According to r2SCAN meta-GGA, the Ce-Gd-Pt compound CeGdPt6 (space group P4/mmm) has a states at the Fermi level per eV per atom of its element (Ce 5d) of 0.16, a states at the Fermi level per eV per atom of its element (Ce 4f) of 0.45, a states at the Fermi level per eV per atom of its element (Gd 5d) of 0.15, a states at the Fermi level per eV per atom of its element (Gd 4f) of 0.008 and a states at the Fermi level per eV per atom of its element (Pt 5d) of 0.36.
According to r2SCAN+rVV10, C12H14Cl2N2Zn (space group C2/c) has an electron mass (along b) of 2.3 m_e, an electron mass (at 9° from a) of 3.6 m_e and an electron mass (at 9° from the normal to the ab plane) of 9.9 m_e.
At the DFT (PBEsol) level, the (100) surface of TaNbWSi6 (space group Fmm2) (6.9 Å film) shows a density of states within about 0.2 eV of the Fermi level of 0.650 states/eV per atom.
According to r2SCAN meta-GGA, CaLaAuGe (calcium lanthanum gold germanide) (space group F-43m) has an interband ε2 (0.5 eV) of 142, an interband ε2 (0.75 eV) of 46, an interband ε2 (1 eV) of 28, an interband ε2 (1.25 eV) of 32, an interband ε2 (1.5 eV) of 23 and an interband ε2 (2 eV) of 19.
At the r2SCAN+U level, CoSn2F11 (cobalt tin fluoride) (space group Ibam) shows a volume of 13.1 Å³ per atom.
At the r2SCAN shifted to the HSE06 gap level, YbGeF7 (space group P21) shows a refractive index at 589 nm (at 23° from a) of 1.41, a refractive index at 589 nm (along b) of 1.41 and a refractive index at 589 nm (at 36° from c) of 1.42.
According to DFT-LDA, AgGa3As2Se2 (space group P-4m2) has a shear modulus (Hill average) of 28.40 GPa, a Young's modulus (Hill average) of 75.21 GPa, an elastic constant C11 of 116.8 GPa, an elastic constant C12 of 36.42 GPa, an elastic constant C13 of 58.19 GPa and an elastic constant C33 of 102.5 GPa.
At the HSE06 hybrid DFT level, In3PAsSb (space group C222) shows a calculated smallest direct gap of 0.376 eV and a hole mass (harmonic mean over directions) of 0.074 m_e.
According to r2SCAN meta-GGA, the (100) surface of BeCdSi2As4 (space group I-4) has a surface ionization energy of 5.05 eV.
At the r2SCAN meta-GGA level, the Hf-Os-Au compound Hf6Os4Au3 (space group I4/mmm) shows a magnetic moment of 0.00 μB per atom.
According to r2SCAN+rVV10, Th3Sn2S3 (thorium tin sulfide) (space group I4/mmm) has a density of 8.84 g/cm³, an energy above competing phases of 85 meV/atom, a cohesive energy of 5.99 eV/atom and a states at Fermi level of 0.58 per eV per atom.
According to HSE06 hybrid DFT, BaCuMgTe3 (barium copper magnesium telluride) (space group Cmcm) has a calculated band gap of 0.00 eV.
According to r2SCAN+rVV10, the BAs(110)/SrCl2(111) interface has a work of separation of 0.26 J/m², a shortest distance across of 1.93 Å and an interface dipole of 0.96 eV.
At the HSE06 hybrid DFT level, the Ti-Mn-Pd compound Ti3Mn2Pd (space group P4/mmm) shows a lowest optical phonon at the zone centre (negative if imaginary) of 114.0 cm⁻¹.
At the r2SCAN+rVV10 level, C16H14BaO8 (space group C2/c) shows an elastic constant (C44) of 5.3 GPa, an elastic constant (C55) of 11.1 GPa, an elastic constant (C66) of 6.4 GPa, an elastic constant (C15) of -11.5 GPa, an elastic constant (C25) of 1.4 GPa and an elastic constant (C35) of -5.9 GPa.
At the DFT (PBEsol) level, HfTaSi2 (hafnium tantalum silicide) (space group P4/mmm) shows a lowest optical phonon at the zone centre (negative if imaginary) of 133.9 cm⁻¹.
At the r2SCAN meta-GGA level, the Ru-Rh-Pt-Al compound RuRhPtAl3 (space group Amm2) ((001) plane strained biaxially by +1.5%) shows a volume of 13.7 Å³ per atom.
At the r2SCAN meta-GGA level, the U-Pd-Ga compound U2PdGa3 (space group P6/mmm) shows a volume of 20.7 Å³ per atom.
At the HSE06 with spin–orbit coupling level, n-type carriers in Y-Ag-Sn compound YAgSn (space group P63mc) shows a Seebeck coefficient at 900 K (doping 1e+18 per cm³) of -28 μV/K, a Seebeck coefficient at 900 K (doping 1e+19 per cm³) of -28 μV/K, a Seebeck coefficient at 900 K (doping 1e+20 per cm³) of -30 μV/K and a Seebeck coefficient at 900 K (doping 1e+21 per cm³) of -36 μV/K.
According to r2SCAN+rVV10, amorphous Ge37Te56Se7 (remark: a learned potential made the glass) has a density of 5.33 g/cm³.
According to r2SCAN+rVV10 shifted to the HSE06 gap, RbLi2ScBr6 (rubidium lithium scandium bromide) (space group R-3) has a refractive index at long wavelengths of 1.74, an electronic permittivity of 3.02, a refractive index at 589 nm of 1.78, a birefringence at long wavelengths of 0.015, a birefringence at 589 nm of 0.019 and a Abbe number of 27.
According to r2SCAN with spin–orbit coupling, n-type carriers in ordered CuGaTe1.5Se0.5 (space group C2) (remark: The undoped crystal's own electrons and holes change the coefficient by 10 μV/K or more up to 10¹⁸ per cm³ at 900 K, and the second set's often at heavier doping and lower temperature too. Those values hang on the gap, and on giving electrons and holes the same relaxation time. r2SCAN usually makes a gap too narrow. HSE06 gives these bands a gap of 1.19 eV) has a Seebeck coefficient at 300 K (doping 1e+18 per cm³) of -192 μV/K, a Seebeck coefficient at 300 K (doping 1e+19 per cm³) of -106 μV/K and a Seebeck coefficient at 300 K (doping 1e+20 per cm³) of -64 μV/K.
At the r2SCAN meta-GGA level, the random-alloy phase of MgxZn1−xWO4 (x = 0.9) (space group P2/c) shows a mixing energy of -0.1 meV/atom, an interaction parameter of -0.008 eV per shared site, a density of 6.99 g/cm³ and a volume above Vegard's law of 0.0 %.
At the r2SCAN+rVV10 level, C2H3KN8O2 (space group P-1) shows a gap slope with pressure of -9.9 meV/GPa, a calculated gap slope with log volume of 0.22 eV, a calculated least direct gap slope with log volume of 0.22 eV and a hydrostatic bulk modulus of 21.8 GPa.
According to HSE06 hybrid DFT, Cl on O's site next to Ge on Zr's site in monoclinic ZrO2 (space group P21/c) has a binding energy (positive if they attract) (Cl_O(+1) + Ge_Zr(0) → Cl_O–Ge_Zr(+1)) of 1.30 eV and a binding energy (positive if they attract) (Cl_O(+1) + Ge_Zr(-2) → Cl_O–Ge_Zr(-1)) of 1.06 eV.
According to r2SCAN meta-GGA, the Ca-Ag-Ga compound Ca4Ag3Ga (space group Pmm2) (remark: metallic, and in good metals electrons carry most of the heat) has a bulk over shear modulus of 2.44, a longitudinal sound speed of 3.67 km/s, a transverse sound speed of 1.89 km/s, a mean sound speed of 2.11 km/s, a Debye temperature of 211 K and a minimum lattice thermal conductivity of 0.47 W/(m K).
According to r2SCAN meta-GGA, the Ta-Rh-Zn compound TaRh4Zn3 (space group P4/mmm) has a colour CIELAB (L*) of 78, a colour CIELAB (a*) of -3, a colour CIELAB (b*) of 0.00 and a colour CIELAB (C*) of 3.
According to DFT (PBEsol), Sc2SbBi (space group P63/mmc) (P = 2 GPa) has a lowest optical phonon at the zone centre (negative if imaginary) of 60.67 cm⁻¹.
At the r2SCAN+rVV10 shifted to the HSE06 gap level, MgScInSe3 (magnesium scandium indium selenide) (space group Cmcm) shows a calculated onset above band gap of 0.56 eV, an onset of direct absorption at 10 per μm of 2.75 eV, a direct absorption at 589 nm of 0.00 per μm and an efficiency of an ideal solar cell 0.5 μm thick by direct absorption of 10.0 %.
At the r2SCAN meta-GGA level, Ga2Al2AsSb3 (space group P3m1) (-1% biaxial strain in the (11-20) plane) shows a lowest optical phonon at the zone centre (negative if imaginary) of 40.77 cm⁻¹.
At the MS1 level, ordered Mg0.25Zn0.75Se (space group P3m1) shows a formation energy of -0.84 eV per atom.
According to r2SCAN with spin–orbit coupling, Ag2HgGeTeSe3 (space group Cm) (remark: The undoped crystal's own electrons and holes change the coefficient by 10 μV/K or more up to 10¹⁹ per cm³ at 300 K, up to 10²⁰ at 600 K and up to 10²⁰ at 900 K, and the second set's often at heavier doping and lower temperature too. Those values, of which some even have their sign reversed, hang on the gap, and on giving electrons and holes the same relaxation time. r2SCAN usually makes a gap too narrow. HSE06 gives these bands a gap of 0.35 eV) has a undoped Seebeck coefficient (third, 300 K) of -109 μV/K, a undoped Seebeck coefficient (third, 600 K) of -125 μV/K and a undoped Seebeck coefficient (third, 900 K) of -136 μV/K.